Simulation summary

At the r2SCAN level, Mg6CoGe2H6 (space group Immm) shows a unit cell volume (30 atoms) of 382.8 Å³.